PET-MAD, harmonic, at constant volume, on a structure that the potential relaxed and DFT didn't predicts that rhombohedral WB6 (space group R-3c, #167) has a constant-volume heat capacity C_V at 298 K (MLIP, harmonic approximation) of 96.6 J/(mol K).
PET-MAD, harmonic, at constant volume, on a structure that the potential relaxed and DFT didn't predicts that monoclinic Y2Ba3P4 (space group C2/c, #15) has a constant-volume heat capacity C_V at 298 K (MLIP, harmonic approximation) of 212.4 J/(mol K).
PET-MAD, harmonic, at constant volume, on a structure that the potential relaxed and DFT didn't predicts that orthorhombic Pt4Ge5 (space group Pmn21, #31) has a constant-volume heat capacity C_V at 298 K (MLIP, harmonic approximation) of 215.1 J/(mol K).
a learned potential, harmonic, at constant volume, without any electrons' part, on a structure that the potential relaxed and DFT didn't predicts that rhombohedral Al2CS (space group R-3m, #166) has a constant-volume heat capacity C_V at 298 K (MLIP, harmonic approximation) of 71.6 J/(mol K).